{"formula": "Rh2CrSn", "sg": "I4/mmm", "case": "(001) surface, ending in 2 Rh over CrSn", "xc": "r2SCAN", "workfunction [eV]": 4.57}
{"formula": "RbTlIBr", "sg": "P4/mmm", "xc": "r2SCAN+rVV10 shifted to the HSE06 gap", "RI at 589 nm (polarization ⊥ c)": 1.98, "index of refraction for c-polarized light (589 nm)": 2.16}
{"formula": "CoNi", "sg": "P4/nmm", "xc": "r2SCAN", "length of lattice vector a [Å]": 2.470, "unit-cell parameter c [Å]": 6.963, "theoretical density [g/cm^3]": 9.193, "⟨d_NN⟩ [Å]": 2.460, "mean nearest-neighbour (NN) distance of cobalt for a coordination number of 12 [Å]": 2.464}
{"formula": "BaGe7P12", "sg": "R-3", "xc": "r2SCAN", "elastic tensor component C15 [GPa]": -6.9}